Computed values

[r²SCAN+rVV10] CdSnP2(100) covered by MgGeAs2(001), lattice match 3 (remark: not checked against measurements): valence offset (film less substrate) = 0.18 eV, conduction offset (film less substrate) = 0.56 eV
[r²SCAN+rVV10 with HSE06 band edges] WSe2(0001) covered by BaMg2As2(0001): valence offset (film less substrate) = 0.940 eV, conduction offset (film less substrate) = 1.10 eV